Computed values

Ba2VO4 [I4/mmm] / HSE06 / volume of the conventional unit cell: 210.6 Å³ / number of atoms in the cell: 14
H-phase Ti2CS / r2SCAN / volume of the conventional unit cell: 99.67 Å³ / number of formula units Z: 2 / volume per atom: 12.46 Å³
Ta3Ru4Al [R-3m] / r2SCAN / unit cell volume (hexagonal axes): 362.0 Å³ / number of formula units Z: 3
CdMnSe2 [Pmm2] / r²SCAN+rVV10 (remark: not the ground state) / conventional cell volume: 321.7 Å³ / number of formula units Z: 3